Task: estimate the r²SCAN result for MgRh6Zn5 (Immm).
Answer: formation energy relative to the convex hull 0.0 meV/atom, cohesive energy (E$_{coh}$) 3.92 eV/atom, electronic DOS g(E$_{F}$) 0.51 per eV per atom, γ$_{bare}$ 14.4 mJ/(mol K²) and calculated density 9.92 g cm⁻³

Task: estimate the r²SCAN result for InCa (Pm-3m, No. 221).
Answer: formation energy relative to the convex hull 7 meV/atom, cohesive energy (E$_{coh}$) 2.82 eV/atom, electronic DOS g(E$_{F}$) 0.43 per eV per atom, γ$_{bare}$ 2.00 mJ/(mol K²) and calculated density 4.55 g cm⁻³

Q: What does r²SCAN give for TiHf$_{2}$Mg (P4/mmm, No. 123)?
A: The formation energy relative to the convex hull is 65 meV/atom, the cohesive energy (E$_{coh}$) is 4.73 eV/atom, the electronic DOS g(E$_{F}$) is 0.94 per eV per atom, the γ$_{bare}$ is 8.84 mJ/(mol K²), the calculated density is 8.47 g cm⁻³ and the E$_{form}$ (SOC) is 0.055 eV/atom.

Q: What does r²SCAN give for AlZrAg$_{2}$ (P4mm, No. 99)?
A: The formation energy relative to the convex hull is 103 meV/atom, the cohesive energy (E$_{coh}$) is 3.93 eV/atom, the electronic DOS g(E$_{F}$) is 0.58 per eV per atom, the γ$_{bare}$ is 5.48 mJ/(mol K²) and the calculated density is 7.68 g cm⁻³.

Task: estimate the r²SCAN result for Pt$_{4}$NbCa$_{2}$Ge$_{3}$ (P-4m2, No. 115).
Answer: formation energy relative to the convex hull 55 meV/atom, cohesive energy (E$_{coh}$) 5.30 eV/atom, electronic DOS g(E$_{F}$) 0.69 per eV per atom, γ$_{bare}$ 16.4 mJ/(mol K²), calculated density 10.33 g cm⁻³ and E$_{form}$ (SOC) -0.796 eV/atom

Task: estimate the r²SCAN result for IrHfBiO$_{6}$ (P-31c, No. 163).
Answer: formation energy relative to the convex hull 107 meV/atom, cohesive energy (E$_{coh}$) 5.50 eV/atom, electronic DOS g(E$_{F}$) 0.27 per eV per atom, γ$_{bare}$ 5.76 mJ/(mol K²), calculated density 9.27 g cm⁻³ and E$_{form}$ (SOC) -1.815 eV/atom

Task: estimate the r²SCAN result for Co$_{2}$V$_{2}$Y (I4/mmm, No. 139).
Answer: formation energy relative to the convex hull 95 meV/atom, cohesive energy (E$_{coh}$) 4.63 eV/atom, electronic DOS g(E$_{F}$) 0.73 per eV per atom, γ$_{bare}$ 8.60 mJ/(mol K²) and calculated density 6.65 g cm⁻³

Task: estimate the r²SCAN result for Ga$_{2}$InLa$_{2}$ (Cmmm, No. 65).
Answer: formation energy relative to the convex hull 23 meV/atom, cohesive energy (E$_{coh}$) 3.92 eV/atom, electronic DOS g(E$_{F}$) 0.52 per eV per atom, γ$_{bare}$ 6.15 mJ/(mol K²) and calculated density 6.66 g cm⁻³

Q: What does r²SCAN give for Ca3Pd3Al8 (C2/m)?
A: The formation energy relative to the convex hull is 67 meV/atom, the cohesive energy (E$_{coh}$) is 3.97 eV/atom, the electronic DOS g(E$_{F}$) is 0.25 per eV per atom, the γ$_{bare}$ is 8.4 mJ/(mol K²) and the calculated density is 4.14 g cm⁻³.

Task: estimate the r²SCAN result for ZnHf$_{4}$C$_{2}$N (R-3m, No. 166).
Answer: formation energy relative to the convex hull 31 meV/atom, cohesive energy (E$_{coh}$) 6.98 eV/atom, electronic DOS g(E$_{F}$) 0.23 per eV per atom, γ$_{bare}$ 4.24 mJ/(mol K²), calculated density 12.18 g cm⁻³ and E$_{form}$ (SOC) -1.113 eV/atom

Q: What does r²SCAN give for W8Mo (I4/mmm)?
A: The formation energy relative to the convex hull is 8 meV/atom, the cohesive energy (E$_{coh}$) is 7.70 eV/atom, the electronic DOS g(E$_{F}$) is 0.39 per eV per atom, the γ$_{bare}$ is 8.28 mJ/(mol K²), the calculated density is 18.19 g cm⁻³ and the E$_{form}$ (SOC) is 0.011 eV/atom.

Q: What does r²SCAN give for LaYNi2Si2 (P-3m1)?
A: The formation energy relative to the convex hull is 27 meV/atom, the cohesive energy (E$_{coh}$) is 5.22 eV/atom, the electronic DOS g(E$_{F}$) is 0.81 per eV per atom, the γ$_{bare}$ is 11.52 mJ/(mol K²) and the calculated density is 5.76 g cm⁻³.

Q: What does r²SCAN give for InCuTi$_{3}$ (C2/m, No. 12)?
A: The formation energy relative to the convex hull is 49 meV/atom, the cohesive energy (E$_{coh}$) is 4.22 eV/atom, the electronic DOS g(E$_{F}$) is 0.51 per eV per atom, the γ$_{bare}$ is 6.05 mJ/(mol K²) and the calculated density is 6.31 g cm⁻³.

Q: What does r²SCAN give for In$_{2}$Au$_{9}$Ba (R-3m, No. 166)?
A: The formation energy relative to the convex hull is 64 meV/atom, the cohesive energy (E$_{coh}$) is 3.41 eV/atom, the electronic DOS g(E$_{F}$) is 0.34 per eV per atom, the γ$_{bare}$ is 9.5 mJ/(mol K²), the calculated density is 13.94 g cm⁻³ and the E$_{form}$ (SOC) is -0.277 eV/atom.

Q: What does r²SCAN give for MnFeN2 (I-42d)?
A: The formation energy relative to the convex hull is 43 meV/atom, the cohesive energy (E$_{coh}$) is 4.69 eV/atom, the electronic DOS g(E$_{F}$) is 0.34 per eV per atom, the γ$_{bare}$ is 3.24 mJ/(mol K²) and the calculated density is 5.35 g cm⁻³.

Q: What does r²SCAN give for GaV$_{2}$Ta (P4/mmm, No. 123)?
A: The formation energy relative to the convex hull is 42 meV/atom, the cohesive energy (E$_{coh}$) is 5.27 eV/atom, the electronic DOS g(E$_{F}$) is 0.30 per eV per atom, the γ$_{bare}$ is 2.84 mJ/(mol K²), the calculated density is 9.65 g cm⁻³ and the E$_{form}$ (SOC) is -0.236 eV/atom.

Q: What does r²SCAN give for RhZrCa (P4/nmm, No. 129)?
A: The formation energy relative to the convex hull is 67 meV/atom, the cohesive energy (E$_{coh}$) is 4.92 eV/atom, the electronic DOS g(E$_{F}$) is 1.09 per eV per atom, the γ$_{bare}$ is 7.68 mJ/(mol K²) and the calculated density is 5.24 g cm⁻³.

Task: estimate the r²SCAN result for SnGaIr (I4/mmm, No. 139).
Answer: formation energy relative to the convex hull 58 meV/atom, cohesive energy (E$_{coh}$) 4.75 eV/atom, electronic DOS g(E$_{F}$) 0.34 per eV per atom, γ$_{bare}$ 2.40 mJ/(mol K²), calculated density 10.86 g cm⁻³ and E$_{form}$ (SOC) -0.326 eV/atom

Task: estimate the r²SCAN result for Ra4AmO5 (I4).
Answer: formation energy relative to the convex hull 32 meV/atom, cohesive energy (E$_{coh}$) 4.79 eV/atom, electronic DOS g(E$_{F}$) 0.14 per eV per atom, γ$_{bare}$ 3.3 mJ/(mol K²), calculated density 9.17 g cm⁻³ and E$_{form}$ (SOC) -2.559 eV/atom

Q: What does r²SCAN give for Nb$_{6}$AgSe$_{8}$ (P-3, No. 147)?
A: The formation energy relative to the convex hull is 81 meV/atom, the cohesive energy (E$_{coh}$) is 4.99 eV/atom, the electronic DOS g(E$_{F}$) is 0.30 per eV per atom, the γ$_{bare}$ is 10.5 mJ/(mol K²) and the calculated density is 7.09 g cm⁻³.

Q: What does r²SCAN give for Ni5Pt6Al (C2/m)?
A: The formation energy relative to the convex hull is 5 meV/atom, the cohesive energy (E$_{coh}$) is 5.40 eV/atom, the electronic DOS g(E$_{F}$) is 0.74 per eV per atom, the γ$_{bare}$ is 21.0 mJ/(mol K²), the calculated density is 15.53 g cm⁻³ and the E$_{form}$ (SOC) is -0.307 eV/atom.

Q: What does r²SCAN give for BiGa$_{4}$Au$_{3}$Sr$_{2}$ (P-4m2, No. 115)?
A: The formation energy relative to the convex hull is 47 meV/atom, the cohesive energy (E$_{coh}$) is 3.31 eV/atom, the electronic DOS g(E$_{F}$) is 0.32 per eV per atom, the γ$_{bare}$ is 7.6 mJ/(mol K²), the calculated density is 9.12 g cm⁻³ and the E$_{form}$ (SOC) is -0.559 eV/atom.

Task: estimate the r²SCAN result for AgCo$_{2}$Y$_{2}$ (P4/mbm, No. 127).
Answer: formation energy relative to the convex hull 135 meV/atom, cohesive energy (E$_{coh}$) 4.19 eV/atom, electronic DOS g(E$_{F}$) 0.63 per eV per atom, γ$_{bare}$ 7.50 mJ/(mol K²) and calculated density 6.78 g cm⁻³

Q: What does r²SCAN give for In$_{2}$Cu$_{2}$PdIrTi$_{2}$ (P-4m2, No. 115)?
A: The formation energy relative to the convex hull is 73 meV/atom, the cohesive energy (E$_{coh}$) is 4.56 eV/atom, the electronic DOS g(E$_{F}$) is 0.57 per eV per atom, the γ$_{bare}$ is 10.72 mJ/(mol K²), the calculated density is 9.99 g cm⁻³ and the E$_{form}$ (SOC) is -0.408 eV/atom.